At the r2SCAN with HSE06 band edges level, an aluminum-on-magnesium substitution (AlMg) in Mg<sub>2</sub>Mo<sub>3</sub>O<sub>8</sub> (P6<sub>3</sub>mc, no. 186) (Wyckoff position 2b at (1/3, 2/3, 0), growth conditions that minimize the defect formation energy) (remark: further charges may be stable) shows a formation energy at the VBM for charge state +1 of -1.08 eV.
At the DFT (PBEsol) level, CsTlZrF6 (P312) shows a ΔH<sub>f</sub> of -3.14 eV/atom.